DFT results

Q: What does r²SCAN give for TlC2O2 (C2/m)?
A: The formation energy per atom is -0.66 eV per atom.